formula	symmetry	theory	remark	result
trirutile cobalt(II) antimonate	-	r2SCAN+rVV10	in its own antiferromagnetic order	total spin moment per formula unit 0.00 μB
La3SbSe3	Cc, monoclinic	r2SCAN+rVV10	-	magnetic moment per formula unit 0.00 μB
C12H12Cl4CuN2	P-1, triclinic	optB88-vdW	other calculations of this phase find no net moment	net magnetic moment 1.00 μB/formula unit
RaNa2SiO4	I-42m, tetragonal	r2SCAN	-	net moment 0.00 μB per formula unit
CaTi5O11	P21/c	r2SCAN	-	net magnetic moment 0.00 μB/formula unit
CuCrSe2 (copper chromium diselenide)	P3m1, trigonal	r2SCAN	-	magnetic moment per formula unit 0.00 μB
cementite (triiron carbide)	-	r2SCAN+D4	-	net magnetic moment 6.91 μB/formula unit
Ga4Zn3CuBa16N16	Imm2, orthorhombic	optB86b-vdW	-	magnetic moment 0.00 μB per formula unit
Mn3SiC	Cmcm	r2SCAN	-	net magnetic moment 7.37 μB per formula unit
Cu2RhTiO6	P-1	r2SCAN	-	total spin moment 0.83 μB per formula unit
ReLi2Cl6	P-31m, trigonal	rVV10	not the ground state	magnetic moment 3.00 μB/formula unit
MnPS3 (manganese thiophosphate)	C2/m, monoclinic	HSE06	not the ground state	total magnetic moment per formula unit 5.0 μB
Pt14Li7Cs2	P-6, hexagonal	r2SCAN	-	total magnetic moment per formula unit 0.00 μB
Zr2CoAs2	P63/mmc	r2SCAN	-	magnetic moment 0.00 μB per formula unit
SnSr6Ge2	Immm, orthorhombic	r2SCAN	-	net moment per formula unit 1.87 μB
Sr4SnO5	I4/mmm	r2SCAN	-	total spin moment per formula unit 0.00 μB